Q: What does r²SCAN+rVV10 give for MgCd3S4 [P-43m]?
A: The conventional cell volume is 194.5 Å³, the number of atoms in the cell is 8 and the volume per atom is 24.31 Å³.

Task: estimate the r²SCAN+U+rVV10 result for CoInTeO₅ [P2₁/c].
Answer: conventional cell volume 858.9 Å³, number of formula units Z 8 and volume per atom 13.42 Å³

Task: estimate the PET-OMat-S (machine-learned potential) result for YAu₄In [Cmmm].
Answer: conventional cell volume 242.4 Å³ and number of atoms in the cell 12

Task: estimate the r2SCAN result for Hf₂BiN [R3m].
Answer: conventional cell volume (hexagonal axes) 209.7 Å³ and number of atoms in the cell 12

Task: estimate the r2SCAN result for Hf₄FePd [P4/mcc].
Answer: conventional cell volume (Z = 2) 226.9 Å³

Task: estimate the r²SCAN+rVV10 result for HgBiAs [Aem2].
Answer: conventional cell volume 321.8 Å³, number of formula units Z 4 and volume per atom 26.82 Å³

Task: estimate the MEAM (force field) result for VPt₇ [Fm3̄m].
Answer: conventional cell volume 473.8 Å³ and number of atoms in the cell 32

Task: estimate the r²SCAN+rVV10 result for 4H-CdI₂.
Answer: conventional cell volume 215.4 Å³ and number of atoms in the cell 6

Q: What does r2SCAN give for In₂IrO₅ [C2/m]?
A: The conventional cell volume (32 atoms) is 389.1 Å³.

Q: What does r²SCAN+SOC give for Sr₂Au₂Bi [Cmmm]?
A: The conventional cell volume (Z = 2) is 284.6 Å³.

Task: estimate the r²SCAN+rVV10 result for MnFePo₂ [Pccm].
Answer: conventional cell volume (Z = 2) 227.5 Å³ and volume per atom 28.44 Å³

Q: What does SCAN give for YHfAs [P4/nmm]?
A: The conventional cell volume (6 atoms) is 130.0 Å³ and the volume per atom is 21.67 Å³.

Q: What does r2SCAN give for CeCoGe₃ [Fmm2]?
A: The conventional cell volume is 356.3 Å³ and the number of atoms in the cell is 20.

Task: estimate the PBE+D3(BJ) result for Hf₃SnO₈ [P3̄m1].
Answer: conventional cell volume (12 atoms) 166.4 Å³

Task: estimate the B1WC result for Mg3ZnSTeSe2 [Amm2].
Answer: conventional cell volume 408.9 Å³ and number of formula units Z 2

Task: estimate the HSE06 result for Ti3In [Fmmm].
Answer: conventional cell volume (16 atoms) 286.2 Å³ and volume per atom 17.89 Å³